DFT results

r2SCAN+D3(BJ) run on C₆H₄F₄Cl₂N₂ (P1̄, no. 2) finished: formation energy per atom = -0.57 eV atom⁻¹
r²SCAN run on Mn₂Co (C2/m, no. 12) finished: modulus of rigidity = 65.8 GPa, Young modulus = 166 GPa, Poisson's ratio = 0.26, mass per unit volume = 7.44 g/cc, inverse volume compressibility = 115 GPa, universal elastic anisotropy index = 4.1
r2SCAN with HSE06 band edges run on Pb₃ZrTi₂O₉ (Pmm2, no. 25), point defect Al_Ti (remark: further charges may be stable) finished: trap level Et − Ev (0/-) = 0.15 eV, trap depth Ec − Et (0/-) = 3.24 eV
N12 run on HfTiSe4 (P2/m) (remark: doubtful: it includes the strain energy of another functional's geometry) finished: mixing enthalpy with respect to P3̄m1 HfSe₂ and P3̄m1 TiSe₂ = 19.51 meV per atom